DFT results

Ca2TiNbO6 [P21/m]
functional: r²SCAN+U
square root of the a-axis mean-square displacement of Ca at 298 K: 0.083 angstrom
u_rms(Ca) along b at 298 K: 0.089 angstrom
rms thermal displacement of Ca atoms parallel to c at 298 K: 0.081 angstrom
square root of the a-axis mean-square displacement of Ti at 298 K: 0.061 angstrom
u_rms(Ti) along b at 298 K: 0.062 angstrom
rms thermal displacement of Ti atoms parallel to c at 298 K: 0.060 angstrom

nevskite (BiSe) [P-3m1]
functional: r²SCAN+rVV10
rms thermal displacement of Bi atoms parallel to c at 298 K: 0.143 angstrom
root-mean-square displacement of bismuth perpendicular to the c axis at 298 K: 0.114 angstrom
rms thermal displacement of Se atoms parallel to c at 298 K: 0.117 angstrom
root-mean-square displacement of selenium perpendicular to the c axis at 298 K: 0.101 angstrom

SrCrF4 [I4/mcm]
functional: r²SCAN+U
rms thermal displacement of Sr atoms parallel to c at 298 K: 0.091 angstrom
root-mean-square displacement of strontium perpendicular to the c axis at 298 K: 0.086 angstrom
rms thermal displacement of Cr atoms parallel to c at 298 K: 0.083 angstrom
root-mean-square displacement of chromium perpendicular to the c axis at 298 K: 0.103 angstrom
rms thermal displacement of F atoms parallel to c at 298 K: 0.125 angstrom
root-mean-square displacement of fluorine perpendicular to the c axis at 298 K: 0.121 angstrom

rammelsbergite (NiAs₂) [Pnnm]
functional: r2SCAN meta-GGA
square root of the a-axis mean-square displacement of Ni at 298 K: 0.069 angstrom
u_rms(Ni) along b at 298 K: 0.062 angstrom
rms thermal displacement of Ni atoms parallel to c at 298 K: 0.071 angstrom
square root of the a-axis mean-square displacement of As at 298 K: 0.074 angstrom
u_rms(As) along b at 298 K: 0.067 angstrom
rms thermal displacement of As atoms parallel to c at 298 K: 0.074 angstrom

VO(SeO3)·H2O [P-1]
functional: r²SCAN+U+rVV10
square root of the a-axis mean-square displacement of Se at 298 K: 0.091 angstrom
u_rms(Se) along b at 298 K: 0.096 angstrom
rms thermal displacement of Se atoms parallel to c at 298 K: 0.079 angstrom
square root of the a-axis mean-square displacement of O at 298 K: 0.118 angstrom
u_rms(O) along b at 298 K: 0.115 angstrom
rms thermal displacement of O atoms parallel to c at 298 K: 0.114 angstrom

CsIO4 [Pnma]
functional: r2SCAN meta-GGA
square root of the a-axis mean-square displacement of O at 298 K: 0.231 angstrom
u_rms(O) along b at 298 K: 0.236 angstrom
rms thermal displacement of O atoms parallel to c at 298 K: 0.224 angstrom

Sr3Al4O9 [P-1]
functional: r2SCAN meta-GGA
square root of the a-axis mean-square displacement of Sr at 298 K: 0.086 angstrom
u_rms(Sr) along b at 298 K: 0.087 angstrom
rms thermal displacement of Sr atoms parallel to c at 298 K: 0.087 angstrom
square root of the a-axis mean-square displacement of Al at 298 K: 0.077 angstrom
u_rms(Al) along b at 298 K: 0.073 angstrom
rms thermal displacement of Al atoms parallel to c at 298 K: 0.074 angstrom

CuGaSiSe4 [I-4]
functional: r2SCAN meta-GGA
rms thermal displacement of Se atoms parallel to c at 298 K: 0.103 angstrom
root-mean-square displacement of selenium perpendicular to the c axis at 298 K: 0.098 angstrom

AuF [Pnma]
functional: r²SCAN+rVV10
square root of the a-axis mean-square displacement of Au at 298 K: 0.091 angstrom
u_rms(Au) along b at 298 K: 0.075 angstrom
rms thermal displacement of Au atoms parallel to c at 298 K: 0.109 angstrom
square root of the a-axis mean-square displacement of F at 298 K: 0.108 angstrom
u_rms(F) along b at 298 K: 0.093 angstrom
rms thermal displacement of F atoms parallel to c at 298 K: 0.145 angstrom

BaCuV2O7 [Pnma]
functional: r2SCAN meta-GGA
square root of the a-axis mean-square displacement of Ba at 298 K: 0.100 angstrom
u_rms(Ba) along b at 298 K: 0.088 angstrom
rms thermal displacement of Ba atoms parallel to c at 298 K: 0.091 angstrom
square root of the a-axis mean-square displacement of Cu at 298 K: 0.097 angstrom
u_rms(Cu) along b at 298 K: 0.070 angstrom
rms thermal displacement of Cu atoms parallel to c at 298 K: 0.077 angstrom

Ba₂VO(PO₄)₂ [C2/c]
functional: r²SCAN+U
square root of the a-axis mean-square displacement of P at 298 K: 0.076 angstrom
u_rms(P) along b at 298 K: 0.091 angstrom
rms thermal displacement of P atoms parallel to c at 298 K: 0.071 angstrom
square root of the a-axis mean-square displacement of O at 298 K: 0.109 angstrom
u_rms(O) along b at 298 K: 0.121 angstrom
rms thermal displacement of O atoms parallel to c at 298 K: 0.107 angstrom

CsAuS₃ [C2/c]
functional: r²SCAN+rVV10
square root of the a-axis mean-square displacement of S at 298 K: 0.156 angstrom
u_rms(S) along b at 298 K: 0.183 angstrom
rms thermal displacement of S atoms parallel to c at 298 K: 0.163 angstrom

CsSeCN [Pnma]
functional: r²SCAN+rVV10
square root of the a-axis mean-square displacement of N at 298 K: 0.195 angstrom
u_rms(N) along b at 298 K: 0.209 angstrom
rms thermal displacement of N atoms parallel to c at 298 K: 0.193 angstrom
square root of the a-axis mean-square displacement of Se at 298 K: 0.188 angstrom
u_rms(Se) along b at 298 K: 0.191 angstrom
rms thermal displacement of Se atoms parallel to c at 298 K: 0.191 angstrom

NaLi₃Si₆ [Pnma]
functional: r2SCAN meta-GGA
square root of the a-axis mean-square displacement of Si at 298 K: 0.089 angstrom
u_rms(Si) along b at 298 K: 0.088 angstrom
rms thermal displacement of Si atoms parallel to c at 298 K: 0.088 angstrom

UO₂Cl₂ [Pnma]
functional: r2SCAN meta-GGA
square root of the a-axis mean-square displacement of Cl at 298 K: 0.167 angstrom
u_rms(Cl) along b at 298 K: 0.100 angstrom
rms thermal displacement of Cl atoms parallel to c at 298 K: 0.152 angstrom

SnICl [Pnma]
functional: r²SCAN+rVV10
square root of the a-axis mean-square displacement of Sn at 298 K: 0.146 angstrom
u_rms(Sn) along b at 298 K: 0.166 angstrom
rms thermal displacement of Sn atoms parallel to c at 298 K: 0.178 angstrom
square root of the a-axis mean-square displacement of I at 298 K: 0.159 angstrom
u_rms(I) along b at 298 K: 0.125 angstrom
rms thermal displacement of I atoms parallel to c at 298 K: 0.146 angstrom